{"compound": "chalcopyrite magnesium germanium arsenide", "method": "diffusion Monte Carlo on cohesion (with LDA's fixed nodes)", "E_coh (DMC) [eV per atom]": 3.13}
{"compound": "monoclinic Mg2SbN3", "space_group": "#12", "method": "diffusion Monte Carlo on cohesion (with LDA's fixed nodes)", "E_coh (DMC) [eV per atom]": 3.92}